Computed values

Crystal  Symmetry  Functional  Result
ZnZrO3  I4/mcm  MACE-MPA-0 (machine-learned potential)  unit-cell volume 260.5 Å³; number of atoms in the cell 20
PbGe3Se2Te2  Cm  r²SCAN  conventional cell volume 445.2 Å³; number of formula units Z 2; volume per atom 27.82 Å³
Ti4In2N  I41/amd  r²SCAN  volume of the conventional unit cell (28 atoms) 446.3 Å³
NbTcSi  P-62m  r²SCAN  volume of the conventional unit cell (9 atoms) 132.8 Å³
ZrAgCu4  F-43m, no. 216  PBEsol  unit cell volume (Z = 4) 327.3 Å³
HgMgS2  P3m1, no. 156  PBE  unit cell volume 99.87 Å³; number of formula units Z 1
GeCO4  Cc, no. 9  MACE-MPA-0 (machine-learned potential)  conventional cell volume 314.6 Å³; number of atoms in the cell 24
Ru2Rh3NiAl6  Pmmm, no. 47  PBE  cell volume (12 atoms) 159.8 Å³
La8Zn2Al  C2/m, no. 12  r²SCAN  cell volume V (Z = 2) 685.1 Å³
In2PAs  R3m, no. 160  PET-OMAD-S (machine-learned potential)  conventional cell volume (hexagonal axes) 321.5 Å³; number of formula units Z 3
MgCu2-type YFe2  -  PBE0  volume of the unit cell 426.5 Å³; number of atoms in the cell 24
Ta4Nb3Mo2  P-1, no. 2  r²SCAN  volume of the unit cell (18 atoms) 313.7 Å³